Calculated properties

| crystal | space group | case | method | remark | result |
|---|---|---|---|---|---|
| Pd₄PtAg₄ | I4/mmm, tetragonal | - | r2SCAN meta-GGA | - | N(E) within ~0.2 eV of EF 0.463 states/eV per atom |
| Hf₂ZnN | P6₃/mmc, hexagonal | - | rev-vdW-DF2 | - | N(E) within ~0.2 eV of EF 0.383 states/eV per atom |
| InAu2SnBi | C2/m | - | HSE06 hybrid DFT | - | N(E) within ~0.2 eV of EF 0.326 states/eV per atom |
| ordered Ge₀.₁Sn₀.₉ | R3m, rhombohedral | under biaxial strain of +3% in the (0001) plane, other dimensions fixed | r2SCAN meta-GGA | - | N(E) within ~0.2 eV of EF 0.070 states/eV per atom; strain-induced change in total energy 19.50 meV per atom; half-trace of the in-plane stress tensor (compression negative) 2.837 GPa |
| Ni₂Sn₃(0001) surface | P6₃/mmc, hexagonal | 6.2 Å slab | HSE06 hybrid DFT | - | N(E) within ~0.2 eV of EF 0.399 states/eV per atom |
| Dy₂CuGa | P4/mmm, tetragonal | - | HSE06 hybrid DFT | not the ground state | N(E) within ~0.2 eV of EF 0.578 states/eV per atom; spin polarization ratio near the Fermi energy 22.13 %; largest atomic spin magnetic moment 5.124 Bohr magnetons |
| NbCu | P4/mmm, tetragonal | - | vdW-DF3-opt2 | - | N(E) within ~0.2 eV of EF 0.877 states/eV per atom; average Fermi velocity 5.052 10⁵ m/s |
| NbCoP | P-62m | - | GGA-PBEsol | - | N(E) within ~0.2 eV of EF 0.787 states/eV per atom; VRH shear modulus G 124.0 GPa; Hill Young's modulus EH 319.5 GPa; stiffness matrix element C11 406.2 GPa; stiffness matrix element C12 174.1 GPa; stiffness matrix element C13 183.2 GPa |